DFT results

- Hf3Co2In3 (Cmcm): DFT-r2SCAN unit cell volume 621.8 Å³, number of atoms in the cell 32
- LuAgV4O12 (P-1): PET-MAD-S 1.6 (machine-learned potential) unit cell volume (Z = 1) 267.5 Å³
- BaPdNiGa (R3m): BEEF-vdW unit cell volume (hexagonal axes) 278.0 Å³, number of atoms in the cell 12
- PbCdSSe (P4/mmm): DFT-PBE unit cell volume 101.9 Å³, number of formula units Z 1
- Cu7Cd (Fm-3m): DFT (LDA) unit cell volume (32 atoms) 383.1 Å³
- ordered LiBr0.75Cl0.25 (Pm-3m): PET-OMat-S+D3(BJ) (machine-learned potential) unit cell volume (8 atoms) 148.8 Å³
- Li2BaSnO4 (I-42m): DFT-PBEsol unit cell volume (16 atoms) 220.7 Å³
- MgMoN2 (P63mc): DFT-r2SCAN unit cell volume (Z = 2) 86.34 Å³
- CuAg (P-3m1): r²SCAN+SOC unit cell volume 58.42 Å³, number of atoms in the cell 4
- Li2YCu2Si2 (P63/mmc): DFT-r2SCAN unit cell volume (14 atoms) 226.1 Å³
- MnP-type tungsten monophosphide: PET-MAD-S 1.6 (machine-learned potential) unit cell volume (8 atoms) 116.3 Å³
- LaV3O6 (Cmcm): r²SCAN+U unit cell volume 515.2 Å³, number of atoms in the cell 40